Computed values

| formula | symmetry | functional | remark | result |
|---|---|---|---|---|
| tetragonal intermetallic Ti4TaCo3 | P4/mmm | optB86b-vdW | - | cell volume (Z = 1) 111.3 Å³ |
| monoclinic rubidium calcium zinc sulfide Rb2CaZn2S4 | C2/m | DFT-LDA | - | cell volume 418.9 Å³; number of atoms in the cell 18 |
| orthorhombic tetraindium tritelluride | Pnnm | HSEsol | - | cell volume 875.8 Å³; number of atoms in the cell 28; volume per atom 31.28 Å³ |
| tetragonal manganese zinc silicide MnZnSi | I4/mmm | PET-OMat-S (machine-learned potential) | - | cell volume 165.5 Å³; number of atoms in the cell 12 |
| tetragonal dimanganese antimonide | P4/nmm | PET-OMat-S (machine-learned potential) | not the ground state | cell volume 101.1 Å³; number of atoms in the cell 6 |
| monoclinic platinum rhodium selenide PtRh2Se5 | P21/c | r2SCAN+rVV10 | - | cell volume (Z = 4) 609.3 Å³; volume per atom 19.04 Å³ |
| orthorhombic intermetallic Fe2PtPd | Pmmm | GGA-PBEsol | - | cell volume 53.25 Å³; number of atoms in the cell 4 |
| rhombohedral manganese palladium indium antimonide Mn2Pd4InSb | R-3m | r²SCAN | - | cell volume (hexagonal axes, Z = 3) 393.4 Å³ |
| MoPt | P4/mmm | BEEF-vdW | - | cell volume 31.11 Å³; number of formula units Z 1; volume per atom 15.55 Å³ |
| monoclinic intermetallic Y3RhNi | P21/m | PET-OMat-S (machine-learned potential) | - | cell volume (10 atoms) 230.8 Å³ |
| monoclinic rubidium tellurite | C2/m | HSE | - | cell volume 578.6 Å³; number of formula units Z 4 |
| tetragonal strontium gold indium germanide SrAuIn2Ge | I4mm | GGA-PBEsol | - | cell volume (10 atoms) 240.2 Å³ |
| RhCo3Ag3Cu | P-4m2 | PET-OMat-S (machine-learned potential) | - | cell volume (Z = 1) 112.1 Å³ |
| hexagonal intermetallic ScRhGa | P-6m2 | PET-MAD-S 1.6 (machine-learned potential) | - | cell volume (Z = 1) 49.98 Å³; volume per atom 16.66 Å³ |
| orthorhombic In2TeS | Ama2 | DFT-LDA | - | cell volume 854.6 Å³; number of formula units Z 8 |
| rhombohedral platinum nickel sulfide Pt3NiS8 | R-3m | r2SCAN+D3(BJ) | - | cell volume (hexagonal axes) 686.3 Å³; number of atoms in the cell 36 |